With HSE06 hybrid DFT, we obtain for SrMgCd2Zn2 in P-3m1 a unit cell volume (Z = 1) of 143.8 Å³ and a volume per atom of 23.96 Å³.
Calculations on wurtzite cadmium oxide with r2SCAN+SOC yield a cell volume V (Z = 2) of 64.97 Å³ and a volume per atom of 16.24 Å³.
With DFT (PBE), we obtain for SrCd2Sb2 in P-3m1 a volume of the unit cell of 157.1 Å³, a number of atoms in the cell of 5 and a volume per atom of 31.42 Å³.
Calculations on zincblende zinc oxide with r2SCAN+rVV10 yield a cell volume V (8 atoms) of 94.13 Å³.
Calculations on Ca2CdPBi in Cmc21 with DFT (PBEsol) yield a unit cell volume (Z = 4) of 523.5 Å³.
With r2SCAN+rVV10, we obtain for Ga4SnSb2Se in I-4 a conventional cell volume (16 atoms) of 441.4 Å³.
Calculations on tetragonal C2NbW in P4/mmm, no. 123 with DFT (PBEsol) yield a unit cell volume (4 atoms) of 42.39 Å³.
Calculations on hexagonal CoHfP in P-6m2, no. 187 with r2SCAN meta-GGA yield a unit cell volume (3 atoms) of 42.37 Å³.
With r2SCAN meta-GGA, we obtain for orthorhombic GeLa3Si in Pmmn, no. 59 a unit cell volume of 285.1 Å³, a number of formula units Z of 2 and a volume per atom of 28.51 Å³.
Calculations on RaSrCuO3 in C2/m with r2SCAN meta-GGA yield a volume of the conventional unit cell of 392.6 Å³ and a number of atoms in the cell of 24.
Calculations on orthorhombic O2Rb2Zn in Ibam, no. 72 with r2SCAN meta-GGA yield a conventional cell volume of 376.6 Å³ and a number of formula units Z of 4.
With r2SCAN meta-GGA, we obtain for FeB-type titanium monosilicide a volume of the conventional unit cell (Z = 4) of 117.9 Å³.